DFT results

Compound & Symmetry & System & Method & Remark & Result & measured \\
\hline
Ca3Al3P & P2_1/m & - & r²SCAN & - & distance to the convex hull 81 meV per atom; cohesive energy (E_coh) 3.54 eV per atom; density of states at the Fermi level 0.29 per eV per atom; unrenormalized Sommerfeld coefficient γ0 4.83 mJ/(mol K²); mass per unit volume 2.25 g/cc & - \\
Rb3Y2HfS6 & C2/m & - & r2SCAN+rVV10 & - & distance to the convex hull 41 meV per atom; cohesive energy (E_coh) 5.02 eV per atom; density of states at the Fermi level 0.34 per eV per atom; unrenormalized Sommerfeld coefficient γ0 9.6 mJ/(mol K²); mass per unit volume 4.37 g/cc; formation energy per atom including spin-orbit coupling -1.992 eV per atom & - \\
TaAs & I41md & - & r²SCAN & - & heat capacity per unit mass at 300 K 0.184 kJ/(kg K); electronic contribution to the heat capacity 0.2 J/(mol K) & - \\
Y6MnSn2 & - & slab model of the (10-10) surface, about 14 Å thick (on the ordered crystal's own axes) & PBEsol+DMFT & - & γel 25.929 mJ/(mol K²) & - \\
CaBi2OsO8 & P2/m & - & r²SCAN & - & distance to the convex hull 60 meV per atom; cohesive energy (E_coh) 4.59 eV per atom; density of states at the Fermi level 0.09 per eV per atom; unrenormalized Sommerfeld coefficient γ0 2.5 mJ/(mol K²); mass per unit volume 7.30 g/cc; formation energy per atom including spin-orbit coupling -1.387 eV per atom & - \\
ZnCoS2 & P-4m2 & - & harmonic phonons (r2SCAN, with PBEsol+U's Born charges) & - & edge wavenumber ratio ν_high/ν_low for the first gap in the r2SCAN lattice vibration spectrum (1 in the absence of a gap) 1.32; zero-point energy EZP from r2SCAN phonons 41.6 meV per atom; vibrational contribution to the entropy at 298 K using the r²SCAN functional 112.0 J/(mol K); Cv (r2SCAN, harmonic, T = 298 K) 89.2 J/(mol K) & - \\
Pa3O8 & P-62m & - & r²SCAN & - & distance to the convex hull 115 meV per atom; cohesive energy (E_coh) 7.36 eV per atom; density of states at the Fermi level 0.52 per eV per atom; unrenormalized Sommerfeld coefficient γ0 13.4 mJ/(mol K²); mass per unit volume 7.87 g/cc; formation energy per atom including spin-orbit coupling -3.609 eV per atom & - \\
Cs2NaCo(CN)6 & P21/c & - & r²SCAN & - & molar heat capacity at constant volume at 50 K 102 J/(mol K); molar heat capacity at constant volume at 100 K 170 J/(mol K); molar heat capacity at constant volume at 200 K 253 J/(mol K); molar heat capacity at constant volume at 298 K 294 J/(mol K); molar heat capacity at constant volume at 600 K 341 J/(mol K); molar heat capacity at constant volume at 1000 K 366 J/(mol K) & - \\
monoclinic ZnWO4 & - & - & a learned potential, quasi-harmonic to first order, at constant pressure, without any electrons' part, on a structure that the potential relaxed and DFT didn't & - & constant-pressure heat capacity at 300 K from a machine-learning potential 112.2 J/(mol K) & heat capacity = 29.03 cal/(mol K) (298 K) \\
amorphous Ge20As50Te30 (at.%) & - & - & r2SCAN+rVV10 & a learned potential made the glass & vibrational entropy S_vib at 300 K 4.97 k_B per atom; ZPVE 25.3 meV per atom & - \\
Sr2ScPt4Ge3 & P-4m2 & - & r²SCAN & - & distance to the convex hull 74 meV per atom; cohesive energy (E_coh) 5.14 eV per atom; density of states at the Fermi level 0.43 per eV per atom; unrenormalized Sommerfeld coefficient γ0 10.0 mJ/(mol K²); mass per unit volume 10.01 g/cc; formation energy per atom including spin-orbit coupling -0.925 eV per atom & - \\
MgZr2Rh & P4mm & - & PBEsol+DMFT & - & γel 4.108 mJ/(mol K²) & - \\
Nb2Mn3Al & P6_3/mmc & - & PBEsol+DMFT & - & γel 64.14 mJ/(mol K²) & - \\
Ba2RuAgC & P4/mmm & - & PBEsol+DMFT & - & γel 8.790 mJ/(mol K²) & - \\
Ba3LaInS6 & R-3c & - & r2SCAN+rVV10 & - & molar heat capacity at constant volume at 50 K 94 J/(mol K); molar heat capacity at constant volume at 100 K 183 J/(mol K); molar heat capacity at constant volume at 200 K 243 J/(mol K); molar heat capacity at constant volume at 298 K 260 J/(mol K); molar heat capacity at constant volume at 600 K 271 J/(mol K); molar heat capacity at constant volume at 1000 K 273 J/(mol K) & - \\
Ti2AlN MAX phase & - & - & PBEsol+DMFT at 600 K with a fixed double counting, paramagnetic & - & DMFT-calculated electronic gap of the paramagnet 0.0 eV; DMFT mass enhancement 1.16; DMFT-calculated electronic heat capacity coefficient per f.u. 5.2 mJ/(mol K²); maximum root-mean-square z component of the instantaneous local moment in DMFT 1.55 μB; largest long-lived local moment along one axis in paramagnetic DMFT 0.07 μB & band gap = 0 eV (MAX phase, a metal, no gap), Sommerfeld coefficient = 5.92 mJ/(mol K²) (MAX phase, low-temperature heat capacity) \\
Mg8PtIn2 & Immm & - & r²SCAN & - & distance to the convex hull 14 meV per atom; cohesive energy (E_coh) 2.48 eV per atom; density of states at the Fermi level 0.33 per eV per atom; unrenormalized Sommerfeld coefficient γ0 8.6 mJ/(mol K²); mass per unit volume 4.40 g/cc; formation energy per atom including spin-orbit coupling -0.284 eV per atom & - \\
Sc6SiSe5 & C2/m & - & r2SCAN, harmonic, at constant volume & - & Cv (r2SCAN, harmonic, T = 298 K) 278 J/(mol K) & - \\
WCo3 & R-3m & - & PBEsol+DMFT & - & γel 16.780 mJ/(mol K²) & - \\
ScPt4 & Imma & - & r²SCAN & - & distance to the convex hull 56 meV per atom; cohesive energy (E_coh) 6.20 eV per atom; density of states at the Fermi level 0.61 per eV per atom; unrenormalized Sommerfeld coefficient γ0 7.15 mJ/(mol K²); mass per unit volume 17.13 g/cc; formation energy per atom including spin-orbit coupling -0.815 eV per atom & - \\
GaPSSe3 & P1 & - & r²SCAN & - & lowest optical phonon frequency at Γ (imaginary shown as negative) 61.33 cm^-1; directionally averaged linear coefficient of thermal expansion (CTE) at 300 K 12.56 ppm/°C; Grüneisen parameter at 300 K 0.572; heat capacity at 300 K under constant pressure 135.54 J/(mol K); absolute entropy at 298.15 K 198.78 J/(mol K) & - \\
UCu2Ge2 & I4/mmm & - & r²SCAN & - & distance to the convex hull 0.0 meV per atom; cohesive energy (E_coh) 4.55 eV per atom; density of states at the Fermi level 0.37 per eV per atom; unrenormalized Sommerfeld coefficient γ0 4.40 mJ/(mol K²); mass per unit volume 9.91 g/cc; formation energy per atom including spin-orbit coupling -0.334 eV per atom & Sommerfeld coefficient = 26.4 mJ/(mol K²) (ThCr2Si2 type) \\
InGa9Al2 & P4/mmm & - & r²SCAN & - & distance to the convex hull 131 meV per atom; cohesive energy (E_coh) 2.80 eV per atom; density of states at the Fermi level 0.33 per eV per atom; unrenormalized Sommerfeld coefficient γ0 9.4 mJ/(mol K²); mass per unit volume 6.04 g/cc & - \\
RuIrO4 & Cmmm & - & PBEsol+DMFT & - & γel 11.112 mJ/(mol K²) & - \\
TiNb2Ge & Cmcm & - & r²SCAN & - & distance to the convex hull 56 meV per atom; cohesive energy (E_coh) 5.77 eV per atom; density of states at the Fermi level 0.64 per eV per atom; unrenormalized Sommerfeld coefficient γ0 6.00 mJ/(mol K²); mass per unit volume 7.36 g/cc & - \\
Co2Ni5Pd & Immm & - & r²SCAN & - & distance to the convex hull 94 meV per atom; cohesive energy (E_coh) 4.53 eV per atom; density of states at the Fermi level 1.07 per eV per atom; unrenormalized Sommerfeld coefficient γ0 20.08 mJ/(mol K²); mass per unit volume 9.53 g/cc & - \\
Ba2In3Bi5 & Ibam & - & r2SCAN+rVV10 & - & distance to the convex hull 93 meV per atom; cohesive energy (E_coh) 2.95 eV per atom; density of states at the Fermi level 0.34 per eV per atom; unrenormalized Sommerfeld coefficient γ0 8.0 mJ/(mol K²); mass per unit volume 7.79 g/cc; formation energy per atom including spin-orbit coupling -0.430 eV per atom & - \\
CuCoAuSe3 & P3m1 & - & PET-MAD, harmonic, on a structure that the potential relaxed and DFT didn't & - & MLIP ratio of the top to the bottom of the first phonon gap (1 if gapless) 1.03; EZP (ML potential) 31.4 meV per atom; vibrational contribution to the entropy at T = 298 K (ML potential) 214.8 J/(mol K) & - \\
La2MnPd3Sb4 & P-4m2 & - & r²SCAN & - & distance to the convex hull 48 meV per atom; cohesive energy (E_coh) 4.24 eV per atom; density of states at the Fermi level 0.29 per eV per atom; unrenormalized Sommerfeld coefficient γ0 6.9 mJ/(mol K²); mass per unit volume 8.15 g/cc; formation energy per atom including spin-orbit coupling -0.875 eV per atom & - \\
Sc2AlN3 & Pmmn & - & PET-OMAD-S (machine-learned potential) & - & lowest optical phonon frequency at Γ (imaginary shown as negative) 92.30 cm^-1; directionally averaged linear coefficient of thermal expansion (CTE) at 300 K 9.041 ppm/°C; Grüneisen parameter at 300 K 1.959; heat capacity at 300 K under constant pressure 112.26 J/(mol K); absolute entropy at 298.15 K 90.18 J/(mol K) & - \\
RhCu2Zn4 & I4/mmm & - & PBEsol+DMFT & - & γel 5.957 mJ/(mol K²) & - \\
CaLaCuZn & F-43m & - & r²SCAN & - & distance to the convex hull 39 meV per atom; cohesive energy (E_coh) 3.04 eV per atom; density of states at the Fermi level 0.64 per eV per atom; unrenormalized Sommerfeld coefficient γ0 6.00 mJ/(mol K²); mass per unit volume 5.28 g/cc & - \\